Computed values

| crystal | symmetry | method | result |
|---|---|---|---|
| AgSnGeO$_5$ | C2/c, no. 15 | r²SCAN | Ge 4s PDOS per atom integrated over occupied states 0.5; occupied Ge 4s band centre relative to the VBM -7.59 eV; Ge 4p PDOS per atom integrated over occupied states 1.0; occupied Ge 4p band centre relative to the VBM -4.41 eV; O 2p PDOS per atom integrated over occupied states 5.0; occupied O 2p band centre relative to the VBM -2.79 eV |
| V-Cr-Ga compound VCr$_4$Ga | C2/m, no. 12 | r²SCAN | V 3d PDOS per atom integrated over occupied states 3.9; centre of gravity of the occupied V 3d states with respect to the Fermi energy -1.44 eV; Cr 3d PDOS per atom integrated over occupied states 5.1; centre of gravity of the occupied Cr 3d states with respect to the Fermi energy -1.93 eV; Ga 4s PDOS per atom integrated over occupied states 1.1; centre of gravity of the occupied Ga 4s states with respect to the Fermi energy -7.05 eV |